First-principles data

When Al5HfNi2 in I4/mmm (-1.5% biaxial strain in the (001) plane) is calculated with optB88-vdW, the V/N is 14.5 Å³ per atom. We ran r2SCAN+rVV10 on Ca2IBr3 in P-3m1 and found that its ΔH_f is -2.18 eV per atom. We ran r2SCAN+rVV10 on amorphous B71N29 (at.%, mass density 2.458 g cm⁻³) (remark: a learned potential made the glass; this method failed its lab check; its conductivities tend to be low) and found that its thermal conductivity at 100 K from Allen-Feldman theory is 0.463 W m-1 K-1, its thermal conductivity at 150 K from Allen-Feldman theory is 0.833 W m-1 K-1, its thermal conductivity at 200 K from Allen-Feldman theory is 1.18 W m-1 K-1, its thermal conductivity at 250 K from Allen-Feldman theory is 1.48 W m-1 K-1, its thermal conductivity at 400 K from Allen-Feldman theory is 2.06 W m-1 K-1 and its thermal conductivity at 500 K from Allen-Feldman theory is 2.28 W m-1 K-1. When FeHf3Ni2 in Cmmm is calculated with r2SCAN + SOC, the spin magnetization is 0.17 T. When Ge4Mo2Sc3 in Pnma is calculated with r²SCAN, the Mo-site V_zz is -4.44 ×10²¹ V/m², the η_Q(Mo) is 0.84, the Mo quadrupolar coupling magnitude is 2.36 MHz and the highest zero-field quadrupole resonance frequency of the Mo nuclei is 0.641 MHz. When Sb2O3 in P21/m (at 8 GPa) is calculated with rev-vdW-DF2, the m_e* is 0.57 m₀. When the (011) facet of Ca2CdPt2 in Immm (top layer Cd, then Pt) is calculated with r²SCAN, the vacuum work function is 3.64 eV. When Cu2GeTe4 in I-42m is calculated with r2SCAN+rVV10, the η_Q(Te) is 0.10. When RhPt5 in Cmmm is calculated with r²SCAN, the calculated band gap with SOC is 0.00 eV. When Sm2Co(SO4)2(TeO3)2 in P-1 is calculated with r2SCAN+U, the V/N is 14.1 Å³ per atom. We ran r2SCAN+rVV10 shifted to the HSE06 gap on RbHgNpTe3 in Cmcm and found that its long-wavelength limit of the optical refractive index n_∞ is 2.71, its optical permittivity ε_opt is 7.35, its real refractive index (589 nm) is 3.17, its zero-frequency electronic birefringence Δn(0) is 0.253, its birefringence at 589 nm is 0.780 and its optical absorption edge at 1 μm⁻¹ (direct transitions only) is 1.86 eV. We ran r2SCAN+rVV10 with HSE06 band edges on the MgAl2O4(001) (spinel type)/In(101) interface and found that its barrier height Φ_Bn is 2.89 eV. We ran r²SCAN on BeCrO3 in Pmn21 and found that its rigidity modulus is 136.1 GPa and its Young's modulus is 343 GPa. We ran r²SCAN on orthorhombic potassium perchlorate and found that its rms displacement of O along the a axis at 298 K is 0.187 Å, its O rms displacement from equilibrium along b, ⟨u_b²⟩^(1/2), at 298 K is 0.195 Å and its r.m.s. amplitude of thermal vibration of O along the c-axis at T = 298 K is 0.181 Å. We ran r²SCAN on CGa2V6 in I4/mmm and found that its interband contribution to ε_2 at 3 eV is 21 and its interband contribution to ε_2 at 5 eV is 10. We ran r2SCAN+U on CrF6K2Mg in I4/mmm and found that its Mg quadrupolar coupling magnitude is 4.90 MHz, its highest zero-field quadrupole resonance frequency of the Mg nuclei is 1.47 MHz, its Cr-site V_zz is -6.38 ×10²¹ V/m², its η_Q(Cr) is 0.00, its Cr quadrupolar coupling magnitude is 23.1 MHz and its highest zero-field quadrupole resonance frequency of the Cr nuclei is 11.6 MHz.